Formula  Space group  Functional  Result
Zr5Si3S  P63/mcm  DFT-r2SCAN  unscreened plasma energy of free electrons 2.64 eV; least unscreened plasma energy over polarisations 2.31 eV; lowest plasmon 18.12 eV; sunlight absorbed by an opaque piece 48 %; daylight through a 10 nm film 24 %; width of hyperbolic range 0.00 eV
PtAg3Au12  P4/mmm  DFT-r2SCAN  unscreened plasma energy of free electrons 7.04 eV; least unscreened plasma energy over polarisations 6.98 eV; plasmonic quality −ε1/ε2 at 633 nm 1.7; sunlight absorbed by an opaque piece 24 %; daylight through a 10 nm film 46 %; width of hyperbolic range 0.00 eV
Ca3YPd4  P4/mmm  DFT-r2SCAN  unscreened plasma energy of free electrons 4.77 eV; least unscreened plasma energy over polarisations 4.55 eV; lowest plasmon 9.88 eV; plasmonic quality −ε1/ε2 at 633 nm 1.3; sunlight absorbed by an opaque piece 33 %; daylight through a 10 nm film 48 %
Hf5Sn3S  P63/mcm  DFT-r2SCAN  unscreened plasma energy of free electrons 2.62 eV; least unscreened plasma energy over polarisations 2.14 eV; lowest plasmon 17.81 eV; sunlight absorbed by an opaque piece 48 %; daylight through a 10 nm film 25 %; width of hyperbolic range 0.00 eV
La2Pt3AgGa4  P-4m2  DFT-r2SCAN  unscreened plasma energy of free electrons 4.25 eV; least unscreened plasma energy over polarisations 2.59 eV; lowest plasmon 13.22 eV; plasmonic quality −ε1/ε2 at 633 nm 0.57; sunlight absorbed by an opaque piece 37 %; daylight through a 10 nm film 34 %
LaAg2As2  I4/mmm  DFT-r2SCAN  unscreened plasma energy of free electrons 4.38 eV; least unscreened plasma energy over polarisations 3.12 eV; lowest plasmon 11.96 eV; sunlight absorbed by an opaque piece 50 %; width of hyperbolic range 0.00 eV
Ca7Sb3N2  Cmmm  DFT-r2SCAN  unscreened plasma energy of free electrons 1.94 eV; least unscreened plasma energy over polarisations 1.38 eV; lowest plasmon 12.81 eV; sunlight absorbed by an opaque piece 73 %; daylight through a 10 nm film 68 %; width of hyperbolic range 0.10 eV
TiCuAs2  P4/nmm  DFT-r2SCAN  unscreened plasma energy of free electrons 3.86 eV; least unscreened plasma energy over polarisations 2.31 eV; lowest plasmon 18.80 eV; plasmonic quality −ε1/ε2 at 633 nm 0.03; sunlight absorbed by an opaque piece 42 %; daylight through a 10 nm film 20 %
Sc4IrPt2  R-3m  DFT-r2SCAN  unscreened plasma energy of free electrons 3.67 eV; least unscreened plasma energy over polarisations 3.50 eV; lowest plasmon 12.12 eV; plasmonic quality −ε1/ε2 at 633 nm 0.12; sunlight absorbed by an opaque piece 47 %; daylight through a 10 nm film 30 %
Pd4Pt4Ag  I4/mmm  DFT-r2SCAN  unscreened plasma energy of free electrons 5.67 eV; plasmonic quality −ε1/ε2 at 633 nm 1.0; sunlight absorbed by an opaque piece 22 %; daylight through a 10 nm film 21 %; width of hyperbolic range 0.00 eV; mean interband ε2 from 800 to 2500 nm 61
Mg4Al3  C2/m  DFT-r2SCAN  unscreened plasma energy of free electrons 8.00 eV; least unscreened plasma energy over polarisations 7.22 eV; lowest plasmon 12.95 eV; plasmonic quality −ε1/ε2 at 633 nm 1.6; sunlight absorbed by an opaque piece 14 %; daylight through a 10 nm film 13 %
LiMnTeO6  P312  DFT-r2SCAN  unscreened plasma energy of free electrons 1.42 eV; least unscreened plasma energy over polarisations 1.12 eV; lowest plasmon 1.18 eV; width of clear window above plasmon 0.30 eV; sunlight absorbed by an opaque piece 81 %; daylight through a 10 nm film 92 %
SrMgRhGe2  I-4m2  DFT-r2SCAN  unscreened plasma energy of free electrons 4.11 eV; lowest plasmon 14.39 eV; sunlight absorbed by an opaque piece 47 %; daylight through a 10 nm film 34 %; width of hyperbolic range 0.00 eV; mean interband ε2 from 800 to 2500 nm 23
La2Pd5Si2  P4/mmm  DFT-r2SCAN  unscreened plasma energy of free electrons 3.72 eV; least unscreened plasma energy over polarisations 3.28 eV; lowest plasmon 12.72 eV; plasmonic quality −ε1/ε2 at 633 nm 0.18; sunlight absorbed by an opaque piece 44 %; daylight through a 10 nm film 24 %
Sr3Pd3Sb  Cmcm  DFT-r2SCAN  unscreened plasma energy of free electrons 2.59 eV; least unscreened plasma energy over polarisations 1.75 eV; lowest plasmon 10.18 eV; sunlight absorbed by an opaque piece 49 %; daylight through a 10 nm film 37 %; width of hyperbolic range 0.00 eV
Ca2TaPt3Si4  P-4m2  DFT-r2SCAN  unscreened plasma energy of free electrons 3.55 eV; least unscreened plasma energy over polarisations 1.34 eV; lowest plasmon 17.60 eV; plasmonic quality −ε1/ε2 at 633 nm 0.04; sunlight absorbed by an opaque piece 43 %; daylight through a 10 nm film 24 %
Ba2Au3InSb4  P-4m2  r2SCAN+rVV10  unscreened plasma energy of free electrons 4.43 eV; least unscreened plasma energy over polarisations 1.25 eV; lowest plasmon 11.03 eV; sunlight absorbed by an opaque piece 46 %; daylight through a 10 nm film 27 %; width of hyperbolic range 0.17 eV
La3NiGa8Al2  Pmmm  DFT-r2SCAN  unscreened plasma energy of free electrons 3.25 eV; least unscreened plasma energy over polarisations 1.92 eV; lowest plasmon 13.95 eV; sunlight absorbed by an opaque piece 44 %; daylight through a 10 nm film 20 %; width of hyperbolic range 0.00 eV
TaNb3In  C2/m  DFT-r2SCAN  unscreened plasma energy of free electrons 3.31 eV; least unscreened plasma energy over polarisations 3.10 eV; lowest plasmon 19.53 eV; plasmonic quality −ε1/ε2 at 633 nm 0.05; sunlight absorbed by an opaque piece 39 %; daylight through a 10 nm film 18 %
Ca4PdAu  C2/c  DFT-r2SCAN  unscreened plasma energy of free electrons 3.00 eV; least unscreened plasma energy over polarisations 2.57 eV; lowest plasmon 10.15 eV; plasmonic quality −ε1/ε2 at 633 nm 1.2; sunlight absorbed by an opaque piece 33 %; daylight through a 10 nm film 51 %
Sr4Ag2Au5  P2/m  DFT-r2SCAN  unscreened plasma energy of free electrons 3.96 eV; least unscreened plasma energy over polarisations 3.63 eV; lowest plasmon 8.05 eV; plasmonic quality −ε1/ε2 at 633 nm 0.29; sunlight absorbed by an opaque piece 43 %; daylight through a 10 nm film 37 %
La4NS3  Cmmm  DFT-r2SCAN  unscreened plasma energy of free electrons 3.19 eV; least unscreened plasma energy over polarisations 3.09 eV; lowest plasmon 2.12 eV; width of clear window above plasmon 0.00 eV; plasmonic quality −ε1/ε2 at 633 nm 0.86; sunlight absorbed by an opaque piece 49 %
Ti3WCo2  P4/mmm  DFT-r2SCAN  unscreened plasma energy of free electrons 4.65 eV; least unscreened plasma energy over polarisations 3.70 eV; lowest plasmon 14.74 eV; sunlight absorbed by an opaque piece 42 %; daylight through a 10 nm film 19 %; width of hyperbolic range 0.00 eV
Sc3ZrN3  I-43m  DFT-r2SCAN  unscreened plasma energy of free electrons 2.04 eV; lowest plasmon 13.79 eV; plasmonic quality −ε1/ε2 at 633 nm 0.05; sunlight absorbed by an opaque piece 54 %; daylight through a 10 nm film 53 %; mean interband ε2 from 800 to 2500 nm 24